Calculated properties

- MgHgSe2 in Pmn21, orthorhombic: derived from AMSET without the carriers' screening of phonons (r2SCAN's bands fitted to HSE06's, with spin-orbit coupling), and from the phonons' Boltzmann equation (r2SCAN+rVV10) dimensionless figure of merit at 300 K, optimised over hole concentration, using the computed phonon thermal conductivity 0.169